## EuNaCs2Cl6 double perovskite
r2SCAN+rVV10 results
energy above hull: 0.0 meV/atom
cohesive energy: 3.67 eV/atom
density: 3.52 g/cm³

## Sb2Te3/HfNBr bilayer
HSE06 with r2SCAN's spin-orbit shift results
theoretical lower sheet's gap: 2.97 eV
theoretical upper sheet's gap: 0.718 eV

## indium titanium telluride InTiTe2 [P-3m1]
r2SCAN+rVV10 results
states at the Fermi level: 0.38 per eV per atom

## lanthanum zinc selenide La2ZnSe4 [Fd-3m]
r2SCAN+rVV10 results
volume: 30.0 Å³ per atom

## ZnLi2GeS4 [Pc]
hybrid DFT (HSE06) results
theoretical least direct gap: 4.02 eV
theoretical band gap with spin-orbit coupling: 3.88 eV
experiment: band gap 3.49 eV (β, monoclinic)

## intermetallic SrMgZn2Ga2 [P-3m1]
PET-OMat-S (machine-learned potential) results
volume: 21.4 Å³ per atom

## Zn3PtIr2Y2La [Amm2]
DFT (r2SCAN) results
plasma frequency: 3.41 eV
rms Fermi velocity: 4.19 ×10⁵ m/s
resistivity times mean free path: 19.1 ×10⁻¹⁶ Ω m²
lowest plasma frequency: 2.93 eV
highest plasma frequency: 4.14 eV
resistivity times mean free path along best axis: 12.6 ×10⁻¹⁶ Ω m²

## lanthanum iridium oxide La3Ir3O11 [Pn-3]
DFT (r2SCAN) results
rms displacement along one axis at 298 K (La): 0.077 Å
rms displacement along one axis at 298 K (Ir): 0.055 Å
rms displacement along one axis at 298 K (O): 0.080 Å